| compound | symmetry | theory | result |
|---|---|---|---|
| SnIn2GeP4 | Fmm2 | DFT-PBEsol | volume of the unit cell (32 atoms) 750.3 Å³ |
| orthorhombic BaSnGe2O7 | Imma | DFT-PBEsol | volume of the unit cell 518.0 Å³; number of formula units Z 4 |
| orthorhombic CuMg2InS4 | Pmn2_1 | r²SCAN+rVV10 | volume of the unit cell (Z = 2) 348.0 Å³; volume per atom 21.75 Å³ |
| monoclinic Zr2N2AtI | C2/c | r²SCAN+D3(BJ) | volume of the unit cell 595.8 Å³; number of atoms in the cell 24; volume per atom 24.83 Å³ |
| tetragonal PuAsSe | P4/nmm | DFT-r2SCAN | volume of the unit cell (Z = 2) 138.3 Å³ |
| cubic TiFeIrGa | F-43m | MACE-MPA-0 (machine-learned potential) | volume of the unit cell 217.5 Å³; number of atoms in the cell 16 |
| orthorhombic BaSrAg4Ge2Si2 | Amm2 | DFT-PBEsol | volume of the unit cell 416.7 Å³; number of formula units Z 2 |
| cubic Li6MgCl8 | Fm-3m | PET-OMAD-S (machine-learned potential) | volume of the unit cell 1054 Å³; number of atoms in the cell 60; volume per atom 17.56 Å³ |
| cubic red copper oxide (Cu2O) | Fd-3m | r²SCAN+U | volume of the unit cell 598.3 Å³; number of formula units Z 8; volume per atom 24.93 Å³ |
| tetragonal Sc3ZnAl2 | P4/mmm | DFT-r2SCAN | volume of the unit cell 113.8 Å³; number of atoms in the cell 6 |
| cubic mercury thiochromite (HgCr2S4) | Fd-3m | DFT-PBEsol | volume of the unit cell (Z = 8) 1051 Å³ |
| orthorhombic Hf4CO | Cmmm | DFT-HSE06 | volume of the unit cell 189.8 Å³; number of formula units Z 2 |
| tetragonal BaGa3Si | I4mm | PET-MAD-S 1.6 (machine-learned potential) | volume of the unit cell (Z = 2) 218.0 Å³ |
| monoclinic TaVO5 | Pm | PET-OMAD-S (machine-learned potential) | volume of the unit cell 86.55 Å³; number of formula units Z 1 |
| monoclinic BaSrSnS4 | P2_1/m | MACE-MPA-0+D3(BJ) (machine-learned potential) | volume of the unit cell 388.9 Å³; number of atoms in the cell 14 |
| rhombohedral Be7Se4S3 | R3 | HSEsol | volume of the unit cell (hexagonal axes) 653.1 Å³; number of atoms in the cell 42 |